CaZnSb2 (calcium zinc antimonide) (space group I4/mmm) was studied in r2SCAN+rVV10, where its 3d orbital population per Zn atom (occupied states) equals 10, its centroid of the occupied Zn 3d PDOS (EF = 0) equals -8.01 eV, its 5s orbital population per Sb atom (occupied states) equals 1.8, its centroid of the occupied Sb 5s PDOS (EF = 0) equals -9.42 eV, its 5p orbital population per Sb atom (occupied states) equals 4.2 and its centroid of the occupied Sb 5p PDOS (EF = 0) equals -2.84 eV.
Within r2SCAN+rVV10, CuHg2GaSe4 (copper mercury gallium selenide) (space group I-4) is found to have a 3d orbital population per Cu atom (occupied states) of 9.8, a centroid of the occupied Cu 3d PDOS (EF = 0) of -1.74 eV, a 5d orbital population per Hg atom (occupied states) of 10, a centroid of the occupied Hg 5d PDOS (EF = 0) of -7.07 eV, a 4s orbital population per Ga atom (occupied states) of 1.1 and a centroid of the occupied Ga 4s PDOS (EF = 0) of -7.99 eV.
Within r²SCAN, La3CuO6 (lanthanum copper oxide) (space group P2/m) is found to have a 5d orbital population per La atom (occupied states) of 1.2, a centre of gravity of the occupied La 5d states with respect to the top of the valence band of -2.17 eV, a 4f orbital population per La atom (occupied states) of 0.2, a centre of gravity of the occupied La 4f states with respect to the top of the valence band of -1.20 eV, a 3d orbital population per Cu atom (occupied states) of 9.0 and a centre of gravity of the occupied Cu 3d states with respect to the top of the valence band of -3.01 eV.
Within r²SCAN, BaZrSiO5 (space group C2/c) is found to have a 5p orbital population per Ba atom (occupied states) of 5.9, a centre of gravity of the occupied Ba 5p states with respect to the top of the valence band of -9.91 eV, a 4d orbital population per Zr atom (occupied states) of 1.8, a centre of gravity of the occupied Zr 4d states with respect to the top of the valence band of -2.80 eV, a 3p orbital population per Si atom (occupied states) of 0.9 and a centre of gravity of the occupied Si 3p states with respect to the top of the valence band of -3.71 eV.
Within r²SCAN, the Sc-Hf-Rh-Zn compound ScHf2Rh4Zn (space group R-3m) is found to have a 3d orbital population per Zn atom (occupied states) of 10 and a centroid of the occupied Zn 3d PDOS (EF = 0) of -7.53 eV.
Within r²SCAN, Ca2Ir4GaGe3 (space group P-4m2) is found to have a 5d orbital population per Ir atom (occupied states) of 8.2, a centroid of the occupied Ir 5d PDOS (EF = 0) of -2.98 eV, a 4s orbital population per Ga atom (occupied states) of 1.2, a centroid of the occupied Ga 4s PDOS (EF = 0) of -7.07 eV, a 4p orbital population per Ga atom (occupied states) of 2.2 and a centroid of the occupied Ga 4p PDOS (EF = 0) of -4.03 eV.
Within r²SCAN, the Ba-Zn-Ga compound Ba2Zn3Ga5 (space group Ibam) is found to have a 4p orbital population per Ga atom (occupied states) of 2.7 and a centroid of the occupied Ga 4p PDOS (EF = 0) of -2.55 eV.
Within r2SCAN+rVV10, hexagonal gallium monotelluride is found to have a 4s orbital population per Ga atom (occupied states) of 1.2, a centre of gravity of the occupied Ga 4s states with respect to the top of the valence band of -7.08 eV, a 4p orbital population per Ga atom (occupied states) of 1.9, a 5s orbital population per Te atom (occupied states) of 1.7, a centre of gravity of the occupied Te 5s states with respect to the top of the valence band of -11.55 eV and a 5p orbital population per Te atom (occupied states) of 4.2.
C10H16N2O8 (space group P-1) was studied in r2SCAN+rVV10, where its 2p orbital population per C atom (occupied states) equals 2.5, its centre of gravity of the occupied C 2p states with respect to the top of the valence band equals -4.77 eV, its 1s orbital population per H atom (occupied states) equals 0.6, its centre of gravity of the occupied H 1s states with respect to the top of the valence band equals -5.73 eV, its 2p orbital population per O atom (occupied states) equals 4.7 and its centre of gravity of the occupied O 2p states with respect to the top of the valence band equals -2.76 eV.
Y4Ni4Bi3Sb5 (yttrium nickel bismuth antimonide) (space group P-4m2) was studied in r²SCAN, where its 6p orbital population per Bi atom (occupied states) equals 3.3, its centroid of the occupied Bi 6p PDOS (EF = 0) equals -2.93 eV, its 5s orbital population per Sb atom (occupied states) equals 1.6, its centroid of the occupied Sb 5s PDOS (EF = 0) equals -9.93 eV, its 5p orbital population per Sb atom (occupied states) equals 3.7 and its centroid of the occupied Sb 5p PDOS (EF = 0) equals -3.46 eV.
Within r²SCAN, Zr6CuC4 (zirconium copper carbide) (space group Cmcm) is found to have a 4d orbital population per Zr atom (occupied states) of 2.9, a centroid of the occupied Zr 4d PDOS (EF = 0) of -2.51 eV, a 3d orbital population per Cu atom (occupied states) of 9.6, a centroid of the occupied Cu 3d PDOS (EF = 0) of -3.55 eV, a 2p orbital population per C atom (occupied states) of 3.3 and a centroid of the occupied C 2p PDOS (EF = 0) of -2.80 eV.
the Sc-Co-Ni-Al compound Sc2CoNiAl (space group Imm2) was studied in r²SCAN, where its 3p orbital population per Al atom (occupied states) equals 2.6 and its centroid of the occupied Al 3p PDOS (EF = 0) equals -2.85 eV.
double perovskite strontium gallium tantalate (space group Fm-3m) was studied in r²SCAN, where its 2p orbital population per O atom (occupied states) equals 5.1 and its centre of gravity of the occupied O 2p states with respect to the top of the valence band equals -2.15 eV.
Within r2SCAN+rVV10, Hg2TcF5 (mercury technetium fluoride) (space group C2/m) is found to have a 5d orbital population per Hg atom (occupied states) of 10, a centroid of the occupied Hg 5d PDOS (EF = 0) of -6.87 eV, a 4d orbital population per Tc atom (occupied states) of 4.6, a centroid of the occupied Tc 4d PDOS (EF = 0) of -4.54 eV, a 2p orbital population per F atom (occupied states) of 5.6 and a centroid of the occupied F 2p PDOS (EF = 0) of -5.79 eV.
Within r²SCAN, the Hf-Zr-Co-Cu compound HfZrCoCu (space group Amm2) is found to have a 5d orbital population per Hf atom (occupied states) of 3.2, a centroid of the occupied Hf 5d PDOS (EF = 0) of -2.14 eV, a 4d orbital population per Zr atom (occupied states) of 3.2, a centroid of the occupied Zr 4d PDOS (EF = 0) of -2.15 eV, a 3d orbital population per Co atom (occupied states) of 7.8 and a centroid of the occupied Co 3d PDOS (EF = 0) of -2.05 eV.
AgSn3Te4 (silver tin telluride) (space group P2/c) was studied in r2SCAN+rVV10, where its 4d orbital population per Ag atom (occupied states) equals 9.9, its centroid of the occupied Ag 4d PDOS (EF = 0) equals -4.21 eV, its 5s orbital population per Sn atom (occupied states) equals 1.8, its centroid of the occupied Sn 5s PDOS (EF = 0) equals -6.40 eV, its 5p orbital population per Sn atom (occupied states) equals 2.0 and its 5s orbital population per Te atom (occupied states) equals 1.8.
Within r²SCAN, Hf4AuSb (space group C2/m) is found to have a 5d orbital population per Hf atom (occupied states) of 3.1, a centroid of the occupied Hf 5d PDOS (EF = 0) of -1.93 eV, a 5d orbital population per Au atom (occupied states) of 9.5, a centroid of the occupied Au 5d PDOS (EF = 0) of -5.20 eV, a 5s orbital population per Sb atom (occupied states) of 1.5 and a centroid of the occupied Sb 5s PDOS (EF = 0) of -10.48 eV.
Within r²SCAN, ThPaN3 (thorium protactinium nitride) (space group Pnma) is found to have a 5f orbital population per Pa atom (occupied states) of 1.6, a centre of gravity of the occupied Pa 5f states with respect to the top of the valence band of -1.57 eV, a 2p orbital population per N atom (occupied states) of 3.8 and a centre of gravity of the occupied N 2p states with respect to the top of the valence band of -2.04 eV.
the Nd-Mg compound NdMg12 (space group I4/mmm) was studied in r²SCAN, where its 5d orbital population per Nd atom (occupied states) equals 3.0 and its centroid of the occupied Nd 5d PDOS (EF = 0) equals -1.16 eV.
Within r²SCAN, Sr3Ga2HfO8 (strontium gallium hafnium oxide) (space group P-3m1) is found to have a 4s orbital population per Ga atom (occupied states) of 0.5, a centre of gravity of the occupied Ga 4s states with respect to the top of the valence band of -5.46 eV, a 4p orbital population per Ga atom (occupied states) of 0.8, a centre of gravity of the occupied Ga 4p states with respect to the top of the valence band of -3.04 eV, a 5d orbital population per Hf atom (occupied states) of 1.8 and a centre of gravity of the occupied Hf 5d states with respect to the top of the valence band of -3.34 eV.
the Yb-Ir compound YbIr (space group Pm-3m) was studied in r²SCAN, where its 5d orbital population per Yb atom (occupied states) equals 2.2, its centroid of the occupied Yb 5d PDOS (EF = 0) equals -2.78 eV, its 4f orbital population per Yb atom (occupied states) equals 13.4, its centroid of the occupied Yb 4f PDOS (EF = 0) equals -1.35 eV, its 5d orbital population per Ir atom (occupied states) equals 8.0 and its centroid of the occupied Ir 5d PDOS (EF = 0) equals -2.28 eV.
Within r²SCAN, the Sc-Ti-Co-Ru compound ScTiCoRu (space group F-43m) is found to have a 3d orbital population per Sc atom (occupied states) of 2.0, a centroid of the occupied Sc 3d PDOS (EF = 0) of -2.35 eV, a 3d orbital population per Ti atom (occupied states) of 2.8, a centroid of the occupied Ti 3d PDOS (EF = 0) of -2.19 eV, a 3d orbital population per Co atom (occupied states) of 7.9 and a centroid of the occupied Co 3d PDOS (EF = 0) of -2.02 eV.
Sr2Rh4Sn3Ge (strontium rhodium tin germanide) (space group P-4m2) was studied in r²SCAN, where its 4s orbital population per Ge atom (occupied states) equals 1.5, its centroid of the occupied Ge 4s PDOS (EF = 0) equals -8.74 eV, its 4p orbital population per Ge atom (occupied states) equals 2.8 and its centroid of the occupied Ge 4p PDOS (EF = 0) equals -3.12 eV.
Within r2SCAN+rVV10, ordered Mg0.5Hg0.5I (space group R-3m) is found to have a 5d orbital population per Hg atom (occupied states) of 10, a centre of gravity of the occupied Hg 5d states with respect to the top of the valence band of -4.34 eV, a 5p orbital population per I atom (occupied states) of 5.6 and a centre of gravity of the occupied I 5p states with respect to the top of the valence band of -2.31 eV.
anti-Ruddlesden-Popper Ba4Sb2O (space group I4/mmm) was studied in r2SCAN+rVV10, where its 5p orbital population per Ba atom (occupied states) equals 5.9, its centre of gravity of the occupied Ba 5p states with respect to the top of the valence band equals -13.34 eV, its 5s orbital population per Sb atom (occupied states) equals 1.8, its centre of gravity of the occupied Sb 5s states with respect to the top of the valence band equals -7.76 eV, its 5p orbital population per Sb atom (occupied states) equals 4.9 and its centre of gravity of the occupied Sb 5p states with respect to the top of the valence band equals -0.95 eV.
KMgNpCl6 (potassium magnesium neptunium chloride) (space group P-31c) was studied in r2SCAN+U, where its 3p orbital population per K atom (occupied states) equals 6.0, its centre of gravity of the occupied K 3p states with respect to the top of the valence band equals -13.00 eV, its 6d orbital population per Np atom (occupied states) equals 1.6, its 5f orbital population per Np atom (occupied states) equals 4.2, its centre of gravity of the occupied Np 5f states with respect to the top of the valence band equals -0.19 eV and its 3p orbital population per Cl atom (occupied states) equals 5.6.
Within r2SCAN+rVV10, C5H6O3 (space group P21/c) is found to have a 2p orbital population per C atom (occupied states) of 2.5, a centre of gravity of the occupied C 2p states with respect to the top of the valence band of -4.76 eV, a 1s orbital population per H atom (occupied states) of 0.7, a centre of gravity of the occupied H 1s states with respect to the top of the valence band of -5.81 eV, a 2p orbital population per O atom (occupied states) of 4.6 and a centre of gravity of the occupied O 2p states with respect to the top of the valence band of -3.83 eV.
Within r2SCAN+U, Ca2TiTaO6 (calcium titanium tantalum oxide) (space group P21/m) is found to have a 3d orbital population per Ti atom (occupied states) of 2.1, a centre of gravity of the occupied Ti 3d states with respect to the top of the valence band of -3.38 eV, a 5d orbital population per Ta atom (occupied states) of 2.4, a centre of gravity of the occupied Ta 5d states with respect to the top of the valence band of -6.50 eV, a 2p orbital population per O atom (occupied states) of 5.1 and a centre of gravity of the occupied O 2p states with respect to the top of the valence band of -4.86 eV.
Within r2SCAN+U, BiCo4O8 (bismuth cobalt oxide) (space group C2/m) is found to have a 6s orbital population per Bi atom (occupied states) of 1.8, a centre of gravity of the occupied Bi 6s states with respect to the top of the valence band of -9.27 eV, a 6p orbital population per Bi atom (occupied states) of 1.1, a centre of gravity of the occupied Bi 6p states with respect to the top of the valence band of -4.91 eV, a 3d orbital population per Co atom (occupied states) of 7.1 and a centre of gravity of the occupied Co 3d states with respect to the top of the valence band of -2.86 eV.
Within r2SCAN+rVV10, C6H4Cl2CuN2 (space group P21/c) is found to have a 3d orbital population per Cu atom (occupied states) of 9.3, a centre of gravity of the occupied Cu 3d states with respect to the top of the valence band of -2.15 eV, a 2p orbital population per C atom (occupied states) of 2.6, a centre of gravity of the occupied C 2p states with respect to the top of the valence band of -5.30 eV, a 2p orbital population per N atom (occupied states) of 3.3 and a centre of gravity of the occupied N 2p states with respect to the top of the valence band of -3.99 eV.
Ti6CN2 (space group P42/mnm) was studied in r²SCAN, where its 3d orbital population per Ti atom (occupied states) equals 2.8, its centroid of the occupied Ti 3d PDOS (EF = 0) equals -1.96 eV, its 2p orbital population per C atom (occupied states) equals 3.4, its centroid of the occupied C 2p PDOS (EF = 0) equals -3.55 eV, its 2p orbital population per N atom (occupied states) equals 4.2 and its centroid of the occupied N 2p PDOS (EF = 0) equals -5.25 eV.
Within r2SCAN+U+rVV10, CsCuMn2I8 (cesium copper manganese iodide) (space group P-3) is found to have a 5p orbital population per Cs atom (occupied states) of 6.0, a centroid of the occupied Cs 5p PDOS (EF = 0) of -7.49 eV, a 3d orbital population per Cu atom (occupied states) of 9.5, a centroid of the occupied Cu 3d PDOS (EF = 0) of -2.79 eV, a 3d orbital population per Mn atom (occupied states) of 5.3 and a centroid of the occupied Mn 3d PDOS (EF = 0) of -3.91 eV.